First-principles data

crystal	space group	method	result
Ba₄LaO₅	I4, #79	r²SCAN	volume of the unit cell 405.8 Å³; number of formula units Z 2
rock-salt NbC	Fm-3m	MEAM (force field)	volume of the unit cell 94.82 Å³; number of formula units Z 4; volume per atom 11.85 Å³
Cu5PdNi2	I4/mmm	rev-vdW-DF2	volume of the unit cell 189.6 Å³; number of formula units Z 2; volume per atom 11.85 Å³
Nb₃Mn₂FeSi₃	Amm2, #38	r²SCAN+rVV10	volume of the unit cell (18 atoms) 254.0 Å³; volume per atom 14.11 Å³
YScAl₂N₄	R3m, #160	SevenNet-0 (machine-learned potential)	volume of the unit cell (hexagonal axes, 24 atoms) 261.0 Å³
AgSb₃Te₄	I4/mmm, #139	MACE-MPA-0 (machine-learned potential)	volume of the unit cell 487.4 Å³; number of atoms in the cell 16
Sc₃PtGa₅	P6̄2m, #189	r²SCAN	volume of the unit cell 156.6 Å³; number of formula units Z 1
BaTiP2O8	P-3m1	HSE12	volume of the unit cell 168.4 Å³; number of formula units Z 1
Ti₂As₃S	P4mm, #99	PBEsol	volume of the unit cell 97.59 Å³; number of atoms in the cell 6
Al₃In	Pm3̄m, #221	PBE+SOC	volume of the unit cell 76.82 Å³; number of formula units Z 1
Ag7InP8N16	P-4	r²SCANh	volume of the unit cell (Z = 1) 358.7 Å³
RbCaI₃	Pnma, #62	r²SCAN+rVV10	volume of the unit cell 816.0 Å³; number of atoms in the cell 20
Fe₇Pd	Cmmm, #65	EAM (force field)	volume of the unit cell 193.8 Å³; number of formula units Z 2
MgPt3Se8	R-3m	BEEF-vdW	volume of the unit cell (hexagonal axes, Z = 3) 844.9 Å³
LaSbTe	P4/nmm, #129	r²SCAN+rVV10	volume of the unit cell 186.3 Å³; number of atoms in the cell 6
HfZrFe₄	P3̄m1, #164	HISS	volume of the unit cell 187.0 Å³; number of formula units Z 2
Pd	-	PBEsol	volume of the unit cell 57.88 Å³; number of atoms in the cell 4; volume per atom 14.47 Å³
InGaAl₂BSb₅	Cm, #8	PET-OMAD-S (machine-learned potential)	volume of the unit cell (Z = 2) 545.8 Å³
Ruddlesden-Popper Sr₂ZrO₄	I4/mmm, #139	r²SCAN+rVV10	volume of the unit cell 214.8 Å³; number of formula units Z 2
FeRu3PtNi3	P-4m2	PBE	volume of the unit cell 101.7 Å³; number of formula units Z 1; volume per atom 12.71 Å³
InGa₄As₅	I4̄m2, #119	PBEsol	volume of the unit cell 474.1 Å³; number of formula units Z 2
Mg₂Zn₃CdSe₄Te₂	P1, #1	PET-OMAD-S (machine-learned potential)	volume of the unit cell (Z = 1) 317.6 Å³; volume per atom 26.46 Å³
SrNiGaGe₂	I4mm, #107	r²SCAN+rVV10	volume of the unit cell (10 atoms) 188.1 Å³; volume per atom 18.81 Å³
NbAl₅	P6₃22, #182	PET-MAD-S 1.6 (machine-learned potential)	volume of the unit cell 191.6 Å³; number of atoms in the cell 12
Te-I	-	LDA	volume of the unit cell (3 atoms) 96.34 Å³
Mn₅Ge₃B	P6₃/mcm, #193	r²SCAN	volume of the unit cell 223.2 Å³; number of formula units Z 2; volume per atom 12.40 Å³
Ta₇In	Cmmm, #65	r²SCAN	volume of the unit cell 294.6 Å³; number of formula units Z 2
ordered Ba₁.₅Sr₀.₅SiS₄	C2, #5	r²SCAN	volume of the unit cell 777.9 Å³; number of atoms in the cell 28; volume per atom 27.78 Å³
K2PbMo2O8	R-3m	GAM	volume of the unit cell (hexagonal axes, Z = 3) 688.1 Å³
Ga₂Al₃As₅	Imm2, #44	r²SCAN	volume of the unit cell 456.8 Å³; number of formula units Z 2; volume per atom 22.84 Å³
ordered RuAl₀.₅Ga₁.₅	C2, #5	PBEsol	volume of the unit cell (12 atoms) 166.7 Å³
MgO	Fm-3m	vdW-DF3-opt2	volume of the unit cell 75.28 Å³; number of atoms in the cell 8